Simulation summary

r2SCAN meta-GGA gives MnP-type FeAs (Pnma) an elastic constant (C11) of 213 GPa, an elastic constant (C12) of 46.8 GPa, an elastic constant (C13) of 66.0 GPa, an elastic constant (C22) of 159 GPa, an elastic constant (C23) of 38.7 GPa and an elastic constant (C33) of 189 GPa.
DFT-LDA predicts that Bi3O4I (P4/mmm) (remark: without LO-TO splitting) has a highest zone-center phonon of 492 cm-1.
r²SCAN+rVV10 predicts that triclinic C27H27NO4 (#1) has an electrons per atom (filled shells, C 2p) of 2.8, a band centre from the valence band top (filled shells, C 2p) of -4.43 eV, an electrons per atom (filled shells, H 1s) of 0.7, a band centre from the valence band top (filled shells, H 1s) of -5.27 eV, an electrons per atom (filled shells, O 2p) of 4.6 and a band centre from the valence band top (filled shells, O 2p) of -3.68 eV.
r2SCAN meta-GGA predicts that SrNiCuSi2 (I-4m2) has an interband ε2 (0.5 eV) of 31, an interband ε2 (0.75 eV) of 23, an interband ε2 (1 eV) of 14, an interband ε2 (1.25 eV) of 12, an interband ε2 (1.5 eV) of 10 and an interband ε2 (2 eV) of 7.4.
r²SCAN+rVV10 gives monoclinic Zn2Sn2Sb3P (#5) a volume of 28.6 Å³/atom.
r²SCAN+rVV10 predicts that a vertical ZrSe3/WS2 heterostructure of monolayers has a binding energy of 17.1 meV/Å², a spacing of 3.47 Å and an interface dipole of -0.0726 eV.
r²SCAN with HSE06 band edges predicts that the Va_O defect in monoclinic Zr(PO4)F (#15) (at (0.16, 0.01, 0.41), Wyckoff 8f) has a transition level above valence band (+2/0) of 3.27 eV, a transition level below conduction band (+2/0) of 2.86 eV, a transition level above valence band (0/-1) of 5.40 eV and a transition level below conduction band (0/-1) of 0.73 eV.
r2SCAN meta-GGA predicts that the (111) facet of orthorhombic Sr3Sc2O6 (#64) has a surface ionization energy of 4.65 eV.